DFT results

Calculations on hexagonal CN4Nb3Ti2 in P-6m2 with r2SCAN meta-GGA yield a lowest q = 0 optical phonon frequency ν_opt (minus sign if imaginary) of 86.52 cm⁻¹.

With HSE06 hybrid DFT, we obtain for trigonal silver aluminum sulfide in P3m1 a lowest q = 0 optical phonon frequency ν_opt (minus sign if imaginary) of 32.31 cm⁻¹.